Simulation summary

With HSE06 hybrid DFT, we obtain for Na7CsS20 [P21/c] a volume of the unit cell of 1445 Å³, a number of formula units Z of 2 and a volume per atom of 25.80 Å³.
Calculations on BiPbRb [P63mc] with DFT (PBEsol) yield a volume of the unit cell of 248.3 Å³, a number of formula units Z of 2 and a volume per atom of 41.39 Å³.
With MACE-MPA-0 (machine-learned potential), we obtain for FePd3 [Fm-3m] a volume of the unit cell of 240.3 Å³ and a number of atoms in the cell of 16.
Calculations on Al4PN2As [Amm2] with PET-OMat-S (machine-learned potential) yield a volume of the unit cell of 248.2 Å³ and a number of atoms in the cell of 16.